Computed values

RbK2CuF6 (P21/c) | r2SCAN | shortest Cu–F bond length 1.89 Å | shortest K–F bond length 2.62 Å | shortest Rb–F bond length 2.66 Å
Y₂IrSn (No. 123) | r2SCAN | shortest Y–Ir bond length 2.96 Å | shortest Y–Sn bond length 3.34 Å
LaPdPt₂Al₂ (No. 164) | r2SCAN | shortest Pt–Al bond length 2.53 Å | shortest Pd–Al bond length 2.69 Å | shortest La–Pt bond length 3.18 Å
AgScTe₂ (No. 10) | r2SCAN+rVV10 | shortest Ag–Te bond length 2.73 Å | shortest Sc–Te bond length 2.89 Å
Ag6Al (R-3) | r2SCAN | Ag–Ag nearest-neighbor distance 2.82 Å | shortest Ag–Al bond length 2.86 Å
CsRb₂Ga₉ (No. 119) | r2SCAN | Ga–Ga nearest-neighbor distance 2.45 Å | shortest Cs–Ga bond length 3.65 Å | Rb–Rb nearest-neighbor distance 3.70 Å
BaSr₅ (No. 189) | r2SCAN | Sr–Sr nearest-neighbor distance 4.32 Å | shortest Ba–Sr bond length 4.35 Å
MnIn₂Se₂S₂ (No. 160) | r2SCAN+rVV10 | shortest In–S bond length 2.46 Å | shortest Mn–S bond length 2.46 Å | shortest Mn–Se bond length 2.46 Å | shortest In–Se bond length 2.59 Å
NaSrCd₂F₈ (No. 47) | r2SCAN | shortest Cd–F bond length 2.27 Å | shortest Na–F bond length 2.38 Å | shortest Sr–F bond length 2.45 Å
Sr3Cr2O8 (P1) | r2SCAN+U | shortest Cr–O bond length 1.68 Å | shortest Sr–O bond length 2.43 Å
Y₃Cu₄Ag₂ (No. 12) | r2SCAN | Cu–Cu nearest-neighbor distance 2.43 Å | shortest Cu–Ag bond length 2.57 Å | shortest Y–Cu bond length 2.87 Å
BaCo(SeO₃)₂ (No. 62) | r2SCAN+U | shortest Se–O bond length 1.69 Å | shortest Co–O bond length 2.08 Å | shortest Ba–O bond length 2.79 Å
Ba₃CaSi₂ (No. 72) | r2SCAN | shortest Ca–Si bond length 3.09 Å | shortest Ba–Si bond length 3.26 Å
Ca2PbMgTe4 (P2/m) | r2SCAN+rVV10 | shortest Mg–Te bond length 3.06 Å | shortest Ca–Te bond length 3.12 Å | shortest Pb–Te bond length 3.18 Å
AgAu₃Zn₅ (No. 193) | r2SCAN | shortest Au–Zn bond length 2.55 Å | Ag–Ag nearest-neighbor distance 2.71 Å | Zn–Zn nearest-neighbor distance 2.71 Å
HfTi₂Sn (No. 63) | r2SCAN | Ti–Ti nearest-neighbor distance 2.81 Å | shortest Ti–Sn bond length 2.90 Å | shortest Hf–Sn bond length 2.91 Å